Calculated properties

HgCd2Se2Te (P3m1, #156)
functional: r²SCAN
conventional cell volume (6 atoms): 186.6 Å³

Ga4PdCr6 (P4/mmm, #123)
functional: PBEsol
conventional cell volume (22 atoms): 276.3 Å³